Computed values

I41/amd HfSiO4(101) on F-43m AlP(110) by r²SCAN+rVV10 with HSE06 band edges → valence band offset ΔEv (positive if lower in AlP) -2.27 eV, conduction band offset ΔEc (positive if lower in AlP) 2.75 eV
SiSe₂ (010) [Ibam] on top of CrN (100) [Fm-3m] by r²SCAN+rVV10 with HSE06 band edges → valence band offset ΔEv (positive if lower in CrN) -1.39 eV, conduction band offset ΔEc (positive if lower in CrN) -0.351 eV
ZnCO₃ (10-14) [R-3c] on top of CuBSe₂ (110) [I-42d] by r²SCAN+rVV10 with HSE06 band edges → valence band offset ΔEv (positive if lower in CuBSe₂) -3.16 eV, conduction band offset ΔEc (positive if lower in CuBSe₂) 0.331 eV
ZnGa₂Se₄ (100) [I-4] on top of AlAs (100) [F-43m] by r²SCAN+rVV10 with HSE06 band edges → valence band offset ΔEv (positive if lower in AlAs) -0.31 eV, conduction band offset ΔEc (positive if lower in AlAs) 0.14 eV